First-principles data

compound	symmetry	theory	remark	result
Y6InSe3	P21/m	r²SCAN+rVV10	-	total magnetic moment 0.00 μB per formula unit
SiAsS	P-1	optB86b-vdW	-	net magnetic moment per formula unit 0.00 μB
Hf2CuAuGa2	P-4m2	DFT-PBE	-	magnetic moment per formula unit 0.00 μB
Sn2MnSe3S3	Cm	rVV10	another spin order may be lower	net magnetic moment 2.92 μB/formula unit
red bronze KMo3O9	-	HSE06+D3	-	net moment per formula unit 0.00 μB
LiGeSi3As4	P2/m	r²SCAN+rVV10	-	magnetic moment 0.00 μB per formula unit
FeTc2O4	Imm2	DFT (r2SCAN)	-	magnetic moment 0.00 μB/formula unit
LiPt3O4	Pm-3n	DFT (r2SCAN)	-	total spin moment 0.00 μB per formula unit